Calculated properties

| compound | space group | case | method | result | measured |
|---|---|---|---|---|---|
| magnesium palladium telluride Mg2Pd6Te | P-62m | - | r2SCAN meta-GGA | Mg–Pd nearest-neighbor distance 2.62 Å; Pd–Te nearest-neighbor distance 2.71 Å | - |
| RbNa2AsO4 | I-42m | - | r2SCAN meta-GGA | formation energy from the elements -1.87 eV/atom | - |
| Ac2AsH3 | C2/m | - | r2SCAN meta-GGA | non-SOC r2SCAN band gap 1.56 eV | - |
| Sc4GeBiTe2 | P2/m | - | r²SCAN+rVV10 | C11 123 GPa; C12 36.6 GPa; C13 47.5 GPa; C22 128 GPa; C23 49.8 GPa; C33 116 GPa | - |
| barium tin sulfide BaSnS3 | Pnma | at 300 K | r²SCAN+rVV10 | κ_L along a 2.1 W m⁻¹ K⁻¹; b-direction phonon thermal conductivity k_ph 3.9 W m⁻¹ K⁻¹; c-axis phonon thermal conductivity k_ph 2.3 W m⁻¹ K⁻¹ | - |
| Ir3PdSn4 intermetallic | P2/m | - | r2SCAN meta-GGA | reflectance at 450 nm 48 %; reflectance at 550 nm 55 %; reflectance at 633 nm 58 %; reflectance at 650 nm 58 % | - |
| silver aluminum titanium sulfide Ag2AlTi2S6 | C2/m | - | r2SCAN meta-GGA | formation energy from the elements -1.08 eV/atom | - |
| Na5P3O10·6H2O | P-1 | - | r²SCAN+rVV10 | energy above hull (E_hull) 13 meV/atom; cohesive energy of the solid 4.26 eV/atom; ρ_calc 2.16 g/cm3 | density = 2.12 g/cm³ |